DFT results

DFT-r2SCAN predicts that Ca<sub>4</sub>PuZr<sub>3</sub>N<sub>8</sub> (R-3m) has a volume of 14 Å³/atom. r²SCAN+rVV10 gives CsK<sub>2</sub>InBi<sub>2</sub> (Ibam) a volume of 45 Å³/atom. DFT-r2SCAN gives Zr5Al3S (P63/mcm) a volume of 20 Å³/atom. DFT-PBEsol gives LaRhSi2 (P21/m) a volume of 19 Å³/atom.